Simulation summary

formula; space group; theory; imaginary part of the dielectric constant due to interband transitions at 0.5 eV; imaginary part of the dielectric constant due to interband transitions at 0.75 eV; imaginary part of the dielectric constant due to interband transitions at 1 eV; imaginary part of the dielectric constant due to interband transitions at 1.25 eV; imaginary part of the dielectric constant due to interband transitions at 1.5 eV; imaginary part of the dielectric constant due to interband transitions at 2 eV
ScTiZn2; P4/mmm, #123; r²SCAN; 37; 20; 22; 24; 22; 19